Simulation summary

According to DFT (r2SCAN), monoclinic C$_3$O$_2$Ti$_6$ (C2/m) has a unit cell volume (Z = 2) of 237.1 Å³.
According to PET-MAD-S 1.6 (machine-learned potential), AlBAs2 (R3m) has a unit cell volume (hexagonal axes, 24 atoms) of 436.5 Å³.
At the DFT (PBEsol) level, monoclinic AlGa$_4$In$_3$P$_8$ (Pm) shows a unit cell volume (16 atoms) of 352.2 Å³.
According to rev-vdW-DF2, trigonal S$_3$Sn$_2$Te$_3$V (P3m1) has a cell volume of 227.0 Å³ and a number of formula units Z of 1.
At the r2SCAN+rVV10 level, hexagonal NbSSe (P$\bar{6}$m2) shows a volume of the conventional unit cell (Z = 2) of 125.2 Å³.
According to DFT (r2SCAN), rhombohedral Cu$_2$Ge$_2$Li$_3$ (R$\bar{3}$m) has a unit cell volume (hexagonal axes) of 282.9 Å³ and a number of atoms in the cell of 21.
According to DFT (r2SCAN), tetragonal Cu$_2$Ga$_2$La (P4/nmm) has a unit cell volume (Z = 2) of 183.1 Å³.
According to r2SCAN+U, double perovskite CrO$_6$SbSr$_2$ (I4/m) has a volume of the unit cell of 244.8 Å³ and a number of formula units Z of 2.
According to DFT (PBE), monoclinic Cs$_3$Mn$_6$Te$_8$ (C2) has a unit cell volume (Z = 2) of 1239 Å³ and a volume per atom of 36.43 Å³.
At the DFT (r2SCAN) level, monoclinic FeO$_6$RuSr$_2$ (C2/m) shows a conventional cell volume of 240.8 Å³, a number of atoms in the cell of 20 and a volume per atom of 12.04 Å³.
At the PET-OMat-S (machine-learned potential) level, hexagonal Ga$_6$In$_2$Y (P6/mmm) shows a conventional cell volume of 192.8 Å³ and a number of formula units Z of 1.
According to DFT (r2SCAN), cubic AlCu$_8$In$_3$Ti$_4$ (Pm$\bar{3}$m) has a unit cell volume of 232.3 Å³ and a number of formula units Z of 1.
At the PET-OMat-S (machine-learned potential) level, KTiPBr (R3m) shows a unit cell volume (hexagonal axes) of 300.5 Å³ and a number of atoms in the cell of 12.
According to revPBE+D3, zircon-type YAsO4 (I41/amd) has a unit cell volume (Z = 4) of 317.8 Å³.
At the r2SCAN-L level, Ca2IrO3 (Immm) shows a cell volume V (12 atoms) of 158.0 Å³.
According to DFT (r2SCAN), tetragonal PdTa$_2$ (I4/mmm) has a conventional cell volume (6 atoms) of 100.6 Å³.